Computed values

CaMnSn (space group P4/nmm, tetragonal)
functional: BLYP
remark: not the ground state
magnetic moment: 3.54 μB/formula unit

LiCu$_{3}$Se$_{3}$ (space group R-3m, rhombohedral)
functional: r²SCAN
total magnetic moment per formula unit: 0.00 μB

Ca$_{3}$RuCu$_{2}$ (space group Pmmm, orthorhombic)
functional: r²SCAN
net moment: 0.00 μB/formula unit

Ru$_{5}$Ir$_{4}$ (space group I4/mmm, tetragonal)
functional: r²SCAN
total magnetic moment per formula unit: 0.00 μB

LaNiB$_{3}$O$_{7}$ (space group Cmme, orthorhombic)
functional: r2SCAN+U
total spin moment: 0.00 μB/formula unit

Ba$_{3}$SrFe$_{2}$Se$_{9}$ (space group P3m1, trigonal)
functional: HSE06
remark: not the ground state
total spin moment: 0.02 μB/formula unit

CoPt$_{2}$Pd$_{2}$ (space group I4mm, tetragonal)
functional: HSE06
remark: another spin order may be lower
total spin moment per formula unit: 3.37 μB

Ti$_{3}$O (space group R-3c, rhombohedral)
functional: r²SCAN
magnetic moment: 0.00 μB/formula unit

Cr$_{2}$TiO$_{6}$ (space group Fddd, orthorhombic)
functional: GGA-PBE
net moment per formula unit: 4.00 μB

Hf2FeCoAl8 (space group I4/mmm)
functional: HSE06
remark: another spin order may be lower
total magnetic moment per formula unit: 1.32 μB

LiBaV2O6 (space group P4/mmm)
functional: r²SCAN
remark: another spin order may be lower
net moment: 0.99 μB/formula unit

CrOCl (space group Pmmn, orthorhombic)
functional: r2SCAN+U+rVV10
remark: the magnetic order is undecided
magnetic moment: 3.0 μB/formula unit